| formula | symmetry | system | functional | calculated band gap [eV] | lab value |
|---|---|---|---|---|---|
| orthorhombic MoC (molybdenum monocarbide) | Cmcm | same cell size and shape as MoB | HISS | 0.00 | unstrained MoC (NaCl type, Fm-3m): band gap = 0 eV (a metal, no gap) |
| monoclinic TlAsSe2 | P21/c | - | AM05 | 1.00 | - |
| monoclinic Li2ReBr6 | C2/m | - | HSE06 | 2.72 | - |
| tetragonal Sr4CaZn | P4/mmm | (001) in-plane biaxial strain of -1.2% | HSE06 | 0.00 | - |
| Co12Pt17 | I-43m | - | r2SCAN | 0.00 | - |
| triclinic C10H8O3 | P-1 | - | HSE06 | 3.75 | - |
| Sb2ScBiSe3Te3 | Pm | - | PBE0 | 1.58 | - |
| tetragonal Ti2FeCo | P4/mmm | - | r2SCAN | 0.00 | - |